| compound | functional | unit-cell volume (Z = 1) [Å³] | volume per atom [Å³] |
|---|---|---|---|
| perovskite-type LaRh₃B | revPBE | 80.34 | 16.07 |